Computed values

Compound & Symmetry & System & Method & Remark & Result \\
\hline
K$_2$Al$_2$Sb$_2$O$_7$ & No. 164 & - & r2SCAN & - & magnetic moment 0.00 Bohr magnetons per atom \\
cubic CeO$_2$ (111) covered by tetragonal Ag$_2$BaGeS$_4$ (100) & - & - & r²SCAN+rVV10 & - & separation work 0.49 J/m^2; shortest interatomic distance across the interface 2.69 angstrom; interfacial dipole energy 0.55 eV \\
K$_2$YBiS$_4$ & No. 10 & - & LDA & - & CBM effective mass 0.41 m_e \\
ZrTi$_2$Al$_5$ & No. 139 & - & r2SCAN & - & bulk elastic modulus 115 GPa \\
Ba2LaTaO6 & C2/m & Mg on La's site & r²SCAN with HSE06 band edges & - & luminescence band width at 300 K for capture of an electron by the defect with charge 0 0.66 eV \\
Rb$_4$NpPu$_3$S$_8$ & No. 166 & - & HSE06 & - & calculated VBM–CBM gap 1.73 eV \\
SrInAlGe2 & P3m1 & (11-20) surface, 4.4 Å film & HSE06 & doubtful: it includes the strain energy of another functional's geometry & E$_{surf}$ 0.68 J/m^2 \\
Fr$_2$PbS$_2$ & No. 14 & - & r²SCAN+rVV10 & - & electric field gradient (EFG) V$_{zz}$ at lead nuclei 23.4 ×10²¹ V/m²; lead electric field gradient (EFG) asymmetry parameter 0.79 \\
cubic AlP (110)/tetragonal CuInS$_2$ (110) heterostructure & - & - & r²SCAN+rVV10 & - & valence band offset ΔE$_v$ (positive if lower in CuInS$_2$) -0.75 eV \\
B-Ta2O5 & C2/c & at 300 K & r2SCAN & - & frequency at 50% cumulative lattice thermal conductivity 60 cm⁻¹; frequency at 90% cumulative lattice thermal conductivity 223 cm⁻¹ \\
BaAgAl3 & I4mm & on the lattice of BaAgGa3 & r2SCAN & doubtful & ħω_p,c 4.344 eV \\
wolframite-type ScTaO4 & P2/c & - & r²SCAN+D4 & - & average volume per atom 11.6 A^3/atom \\
WS2 & - & Ti migration by the interstitial mechanism, bulk 2H, charge +1, unpaired electrons: 3 & RPA+ on r²SCAN's orbitals & this method missed its lab check & activation energy for migration in the (0 0 1) plane 0.96 eV \\
CaCu$_2$Ga$_5$ & No. 71 & - & r2SCAN & - & C$_{11}$ 133 GPa; C$_{12}$ 51.9 GPa; C$_{13}$ 30.4 GPa; C$_{22}$ 158 GPa; C$_{23}$ 58.0 GPa; C$_{33}$ 135 GPa \\
TiO$_2$ (101) (P4$_2$/mnm) covered by monoclinic ZnV$_2$O$_6$ (001) & - & - & r²SCAN+rVV10 & - & separation work 1.81 J/m^2; shortest interatomic distance across the interface 1.87 angstrom; interfacial dipole energy -1.17 eV \\
MnSO$_4$ & No. 31 & temp. 600 K & r²SCAN+U & - & phonon thermal conductivity in the a direction inside one 100 nm grain 1.5 W m⁻¹ K⁻¹; lattice thermal conductivity κ$_L$ of an individual 100 nm crystallite along the b axis 1.4 W m⁻¹ K⁻¹; lattice thermal conductivity along the c axis within a single 100 nm grain 1.5 W m⁻¹ K⁻¹ \\
Sc$_2$CuZn & No. 123 & - & r2SCAN & - & number of 3d electrons per scandium atom in filled states 2.0; occupied Sc 3d band centre relative to E$_F$ -1.73 eV; number of 3d electrons per copper atom in filled states 9.7; occupied Cu 3d band centre relative to E$_F$ -3.25 eV; number of 3d electrons per zinc atom in filled states 9.9; occupied Zn 3d band centre relative to E$_F$ -7.32 eV \\
Hf$_4$VC$_3$S$_2$ & No. 164 & - & PBEsol & - & average volume per atom 13.4 A^3/atom \\
CsCd2NpBr8 & P-3 & - & r²SCAN+rVV10 & - & site-projected magnetic moment of Np 3.76 μ_B \\
Fe$_4$NiPt & No. 47 & - & r2SCAN & - & site-projected magnetic moment of Ni 0.90 μ_B; site-projected magnetic moment of Pt 0.43 μ_B \\
HgAlSiSb$_3$ & No. 20 & - & r²SCAN+rVV10 & - & calculated VBM–CBM gap 0.54 eV \\
amorphous 71.8TiO$_2$–23.7Ta$_2$O$_5$–4.5Lu$_2$O$_3$ (mol%) & - & - & r²SCAN+rVV10 & a learned potential made the glass & mass density 5.92 g/cm³ \\
AuAlZn & P4/mmm & 4 + 4 superlattice & r2SCAN & - & density of states within about 0.4 eV of the Fermi energy 0.299 states/eV per atom \\
Sr$_4$SbPO & No. 107 & - & HSE06 with spin–orbit coupling & - & intrinsic Seebeck coefficient at 900 K -328 μV/K \\
Ba2Pt3CuSi4 & P-4m2 & - & r2SCAN & - & orbital-resolved DOS at E$_F$ for Ba 5d (eV⁻¹ per Ba atom) 0.57; orbital-resolved DOS at E$_F$ for Pt 5d (eV⁻¹ per Pt atom) 0.30; orbital-resolved DOS at E$_F$ for Cu 3d (eV⁻¹ per Cu atom) 0.20; orbital-resolved DOS at E$_F$ for Si 3p (eV⁻¹ per Si atom) 0.62 \\
Cs$_2$CdPH & No. 11 & - & r²SCAN+rVV10 & - & distance to the convex hull 32 meV/atom; cohesive energy per atom 2.14 eV/atom; ρ 4.27 g/cm³ \\
Cs$_2$Tl$_8$Al$_{10}$HfGe$_9$O$_{40}$ & No. 1 & - & HSE06 & - & total (electronic + ionic) dielectric constant 12.8 \\
ScSe & No. 194 & - & r2SCAN & - & E$_f$ -1.81 eV/atom \\
CaGa$_2$P$_2$ & No. 194 & - & HSE06 with spin–orbit coupling & - & intrinsic carrier density at 600 K 2.3e+16 cm^-3; intrinsic carrier density at 900 K 5.2e+17 cm^-3 \\
Y$_2$Pt$_3$Al$_4$Ge & No. 115 & - & r2SCAN & - & nearest-neighbour Pt–Al distance 2.40 angstrom; nearest-neighbour Al–Ge distance 2.55 angstrom; nearest-neighbour Y–Al distance 3.20 angstrom \\
IrAl$_4$Ge & No. 141 & - & r2SCAN & - & superconducting pairing gap 0.037 meV; London magnetic penetration depth 47 nm; ξ 3200 nm; electronic specific heat coefficient γ including electron-phonon enhancement 5.2 mJ/(K² mol of formula units); spin-summed Fermi-level DOS 0.26 per eV per atom; ħΩ_p 5.0 eV \\
amorphous 33.3In$_2$O$_3$–40MgO–26.7WO$_3$ (mol%) & - & - & r²SCAN+rVV10 & a learned potential made the glass & mass density 6.13 g/cm³ \\